La₂PtZn₂ (space group C2/m) by r2SCAN meta-GGA -> R at λ = 450 nm 46 %, R at λ = 550 nm 56 %, R at λ = 633 nm 67 %, R at λ = 650 nm 68 %
Si-V, relaxed from Cmcm by OFR2 -> computed band gap Eg 0.00 eV; vs experimental value: Si (phase not stated): band gap = 1.12 eV (298 K, indirect, bulk)